Simulation summary

## CsYS₂ in R3̄m, P on the S site (P_S)
the study of a defect (r2SCAN+rVV10, against HSE06's band edges) results
mid-gap defect formation energy in the most favourable chemical-potential limit: 1.47 eV
photon energy at the acceptor emission maximum: 1.17 eV
classical barrier for nonradiative carrier capture: 0.68 eV

## Li₂Ga₂TeSe₃ in C2, interstitial H (Hᵢ)
the study of a defect (r2SCAN, against HSE06's band edges) results
mid-gap defect formation energy in the most favourable chemical-potential limit: 1.94 eV

## wurtzite BSb, interstitial H (Hᵢ)
the study of a defect (r2SCAN, against HSE06's band edges) results
mid-gap defect formation energy in the most favourable chemical-potential limit: 1.98 eV

## Fe₃Al₂Si₃ in P1̄, interstitial Cu (Cuᵢ)
the study of a defect (r2SCAN, against HSE06's band edges) results
mid-gap defect formation energy in the most favourable chemical-potential limit: 2.08 eV
interstitial formation energy at mid-gap (elemental reference): 1.86 eV

## Sr₃CaSe₄ in Cmmm, As on the Se site (As_Se)
the study of a defect (r2SCAN+rVV10, against HSE06's band edges) results
mid-gap defect formation energy in the most favourable chemical-potential limit: 0.67 eV